Calculated properties

With r2SCAN+rVV10, we obtain for HfZrBr4Cl4 (P2/c) a unit-cell volume of 594.6 Å³ and a number of formula units Z of 2.

With GGA-PBE, we obtain for ordered Ga0.6Al0.4P0.2As0.8 (Cm) a conventional cell volume of 461.3 Å³ and a number of atoms in the cell of 20.